Simulation summary

1. BaOsO3 (Pm-3m): r2SCAN+D3(BJ) N(E) within ~0.4 eV of E_F 0.347 states/eV per atom, near-E_F spin polarization -25.26 %, largest local magnetic moment (spin contribution) 0.993 μB
2. Mn7Sb10O18Br8 (P-1): r2SCAN+U+rVV10 exfoliation energy per unit area 18.1 meV/Å^2
3. L12 Mn3Sb (111) surface (Pm-3m), 8.7 Å slab: r²SCAN work function 4.17 eV
4. Cu2ZnSnSe4 (I-42m): r²SCAN Cu 3d PDOS at E_F (states/eV/Cu atom) 0.007, Zn 3d PDOS at E_F (states/eV/Zn atom) 0.00, Sn 5s PDOS at E_F (states/eV/Sn atom) 0.00, Sn 5p PDOS at E_F (states/eV/Sn atom) 0.00, Se 4p PDOS at E_F (states/eV/Se atom) 0.004
5. PtCa6Ba2 (Fm-3m): r²SCAN unscreened Drude plasma frequency ħω_p 2.34 eV, energy of the lowest plasmon mode 4.33 eV, energy width of the transparent range above the plasmon 0.00 eV, quasi-static Q_LSPR (−ε_1/ε_2) at 633 nm 0.60, fraction of incident sunlight absorbed by an opaque specimen 39 %, visible light transmittance of a 10 nm film 49 %
6. Ga2Zn2SrBa2 (R-3m): r2SCAN+rVV10 V_zz at the Zn nucleus 8.93 ×10²¹ V/m²
7. Pt5Ge2 (C2/c): r²SCAN interband part of Im ε(ω) at a photon energy of 0.5 eV 79, interband part of Im ε(ω) at a photon energy of 0.75 eV 49, interband part of Im ε(ω) at a photon energy of 1 eV 41, interband part of Im ε(ω) at a photon energy of 1.25 eV 40, interband part of Im ε(ω) at a photon energy of 1.5 eV 37, interband part of Im ε(ω) at a photon energy of 2 eV 24
8. In8Ba8O19 (Cm), C replacing O (C(O)), Wyckoff site 4b, x = 0.28, y = 0.39, z = 0.22, growth conditions minimizing the defect formation energy: r2SCAN with HSE06 band edges formation energy at the VBM for charge state +1 2.90 eV, formation energy at the VBM for charge state 0 4.86 eV, formation energy at the VBM for charge state -1 7.12 eV
9. Pd12Ti6Mg (R-3): r²SCAN titanium 3d occupation number per atom 2.7, normalized first moment of the occupied Ti 3d projected density of states about E_F -2.18 eV, palladium 4d occupation number per atom 9.3, normalized first moment of the occupied Pd 4d projected density of states about E_F -3.59 eV
10. TiNi4GeO8 (100) surface (F-43m), top layer half a layer of Ni2O4, then Ge, from the bulk band edges: HSE06 surface ionisation energy 8.11 eV
11. amorphous Ba2Ta2O7 on GaN: r2SCAN with hybrid band edges (remark: a learned potential made the glass) valence-band offset ΔE_v (barrier for holes) 1.166 eV
12. Pb20O19 (P-4), no spin: r²SCAN formation energy per atom -1.18 eV/atom